We ran r2SCAN meta-GGA on the Th-Pt compound ThPt3 in R-3m, No. 166 and found that its unit cell volume (hexagonal axes) is 689.0 Å³, its number of atoms in the cell is 36 and its volume per atom is 19.14 Å³.
When the Pd-Cu-Bi compound PdCu4Bi in F-43m, No. 216 is calculated with DFT (PBEsol), the unit cell volume (24 atoms) is 340.7 Å³ and the volume per atom is 14.20 Å³.
When the Y-Sn compound Y2Sn3 in Cmcm, No. 63 is calculated with r2SCAN meta-GGA, the unit cell volume is 567.3 Å³, the number of formula units Z is 4 and the volume per atom is 28.36 Å³.
When AgAlB4 in P6/mmm is calculated with r2SCAN meta-GGA, the unit cell volume (Z = 1) is 56.73 Å³.
When the gadolinium nickel oxide GdNiO2 in R-3m, No. 166 is calculated with MACE-MPA-0 (machine-learned potential), the unit cell volume (hexagonal axes) is 205.6 Å³, the number of formula units Z is 3 and the volume per atom is 17.13 Å³.
When CaNa2P4O12 in P4/nbm, No. 125 is calculated with r2SCAN meta-GGA, the unit cell volume is 460.6 Å³ and the number of formula units Z is 2.
We ran DFT (PBEsol) on Au4Cu20La11Ba2Cs in R-3m, No. 166 and found that its unit cell volume (hexagonal axes, 114 atoms) is 2656 Å³.
When C12H16NiS8 in P1, No. 1 is calculated with r2SCAN+rVV10, the unit cell volume (37 atoms) is 428.8 Å³.